Simulation summary

Task: estimate the r²SCAN result for a dilute Ru dopant in La$_{27}$RuIr$_{17}$ in P1.
Answer: heat of solution of the dopant 0.08 eV, heat of solution of the dopant at saturation 0.08 eV, change of volume by one atom of the dopant -4.1 Å³ and binding energy of the dopant with a vacancy -0.10 eV